Simulation summary

Within r²SCAN+rVV10, a Bi substitutional on Ge in Ba2Ga3Al4Ge (space group P-4m2) (substitution level 1/4) is found to have a substitution energy of 0.67 eV.

Within DFT (PBEsol), Ti2NbC2Si (space group P-6m2) is found to have a calculated band gap of 0.00 eV.

Si substituting for Te in Sb2Se2Te (space group R3m) (25% Si) was studied in HSE06+D3(BJ) (remark: doubtful: the run may have ended in a false, metastable or unconverged electronic or spin state), where its calculated gap between filled and empty levels equals 0.000 eV.

Rb2BiIO6 (space group Fm-3m) (on the lattice of K2BiIO6) was studied in PBE0, where its calculated band gap equals 3.23 eV.

Within HSE06 hybrid DFT, ordered Cd0.5Zn0.5S (space group Pmn21) is found to have a lowest optical phonon at the zone centre (negative if imaginary) of 52.34 cm⁻¹.

V2Mn3Al (space group Cmmm) was studied in r2SCAN meta-GGA, where its magnetisation equals 0.57 T and its spin polarisation at Fermi level equals 73 %.

Electrons in spinel ZnIn2O4 (space group Fd-3m) was studied in HSE06 + SOC, where its Seebeck coefficient at 300 K (doping 1e+18 per cm³) equals -309 μV/K, its Seebeck coefficient at 300 K (doping 1e+19 per cm³) equals -132 μV/K and its Seebeck coefficient at 300 K (doping 1e+20 per cm³) equals -35 μV/K.

In3Sn (space group I4/mmm) was studied in r2SCAN meta-GGA, where its field gradient Vzz (Sn) equals 1.90 ×10²¹ V/m² and its field gradient's asymmetry (Sn) equals 0.00.

A-site-ordered perovskite BaLaCo2O6 (space group P4/mmm) was studied in r2SCAN meta-GGA, where its volume equals 11.6 Å³/atom.

Within r²SCAN+rVV10, Tl2SeBr6 (space group I4/m) is found to have an energy above hull of 0.0 meV/atom, a cohesive energy of 2.37 eV/atom, a density of 5.89 g/cm³ and a formation energy with spin-orbit coupling of -0.512 eV/atom.

Within r2SCAN meta-GGA, Mg2CuAg (space group P4/mmm) is found to have an absorption of a small sphere in water (400 to 700 nm) of 11 μm²/μm³ and an absorption of a small sphere in water (700 to 1350 nm) of 3.0 μm²/μm³.

Within r²SCAN+rVV10 with HSE06 band edges, the orthorhombic MoO3(100)/tetragonal HgCdTe2(100) [zincblende (110)] heterojunction is found to have a valence offset (film less substrate) of -3.35 eV and a conduction offset (film less substrate) of -0.577 eV.

α-vanadium pentoxide was studied in r²SCAN+rVV10, where its isochoric specific heat at 298 K equals 0.680 J/(g K).

Within r2SCAN meta-GGA, In6Ga2N (space group Fm-3m) is found to have a volume of 22.6 Å³/atom.

Within DFT (PBEsol), CoCuAl (space group I4mm) is found to have a density of states within about 0.2 eV of the Fermi level of 0.513 states/eV per atom and a mean Fermi velocity of 3.676 10⁵ m/s.

Y2Pd3Cu2 (space group C2/m) was studied in r2SCAN meta-GGA, where its electrons per atom (filled shells, Y 4d) equals 1.9, its band centre from the Fermi level (filled shells, Y 4d) equals -2.74 eV, its electrons per atom (filled shells, Pd 4d) equals 9.4, its band centre from the Fermi level (filled shells, Pd 4d) equals -3.24 eV, its electrons per atom (filled shells, Cu 3d) equals 9.7 and its band centre from the Fermi level (filled shells, Cu 3d) equals -2.91 eV.

The (010) surface of Ca2VO4 (space group Pbam) (9.2 Å film) was studied in TASK, where its largest spin moment on one atom equals 1.133 μB.

Ni2IrB (space group Cmcm) was studied in r2SCAN meta-GGA, where its interband ε2 (0.5 eV) equals 107, its interband ε2 (0.75 eV) equals 75, its interband ε2 (1 eV) equals 57, its interband ε2 (1.25 eV) equals 42, its interband ε2 (1.5 eV) equals 33 and its interband ε2 (2 eV) equals 24.

Within r²SCAN+U, CsCeIn2I6 (space group R3) is found to have a volume of 51.3 Å³/atom.

Within r2SCAN meta-GGA, VMn2Ir (space group Fm-3m) is found to have an absorption of a small sphere in water (400 to 700 nm) of 7.6 μm²/μm³ and an absorption of a small sphere in water (700 to 1350 nm) of 3.9 μm²/μm³.

La2Ni4SbP3 (space group P-4m2) was studied in r2SCAN meta-GGA, where its nearest neighbours (Ni–P) equals 2.32 Å, its nearest neighbours (Ni–Sb) equals 2.45 Å and its nearest neighbours (La–Ni) equals 3.05 Å.

Within r2SCAN meta-GGA, Cu2InBS4 (space group I-4) is found to have a shear modulus of 39.0 GPa, a Young's modulus of 103 GPa, a Poisson ratio of 0.31, a density of 4.53 g/cm³, a hydrostatic bulk modulus of 91.9 GPa and a universal anisotropy index of 0.52.

Within r2SCAN meta-GGA, Co2ZnSn4 (space group R-3m) is found to have a states at Fermi level with spin-orbit coupling of 0.45 per eV per atom.

Within r2SCAN meta-GGA, ScCuF6 (space group R-3m) is found to have an electron effective mass of 1.01 m_e.

HfSbTe(100) (space group Immm) (7.7 Å slab) was studied in TM, where its work function equals 4.26 eV.

Within r2SCAN meta-GGA, PtSi on In2AsP(001) is found to have an interface energy of 0.686 J/m².

In3Se4 (space group C2/m) was studied in r²SCAN+rVV10, where its density equals 6.23 g/cm³, its energy above competing phases equals 11 meV/atom, its cohesive energy equals 3.34 eV/atom and its states at Fermi level equals 0.16 per eV per atom.

Mg2Rh (space group I4/mmm) was studied in r2SCAN meta-GGA, where its vibrational free energy (50 K) equals 39 meV/atom, its vibrational free energy (100 K) equals 36 meV/atom, its vibrational free energy (200 K) equals 22 meV/atom, its vibrational free energy (298 K) equals -3 meV/atom, its vibrational free energy (600 K) equals -120 meV/atom and its vibrational free energy (1000 K) equals -334 meV/atom.

Mg3GeZn3O7 (space group R3m) was studied in SevenNet-0 (machine-learned potential), where its volume equals 12.8 Å³/atom.

A Cr substitutional on Si in amorphous O0.625Al0.25Si0.125 (site-to-site average) was studied in HSE06 hybrid DFT (remark: this method missed its lab check; a learned potential made the glass; HSE06 spreads holes too much in silica), where its vertical level above valence band (charge -2 to -1) equals 2.92 eV and its vertical level below conduction band (charge -2 to -1) equals 2.81 eV.

Within DFT-LDA, In2B3P2Sb3 (space group Imm2) is found to have a volume of 20.8 Å³/atom.

ZrTi2N (space group Cmmm) was studied in r2SCAN meta-GGA, where its electron phonon coupling lambda equals 0.23, its three lowest branches share of lambda equals 38 %, its superconducting temperature equals 0.00 K, its superconducting temperature anisotropic equals 0.00 K, its Sommerfeld coefficient with phonon enhancement equals 4.3 mJ/(K² mol of formula units) and its states of both spins at Fermi level equals 0.37 per eV per atom.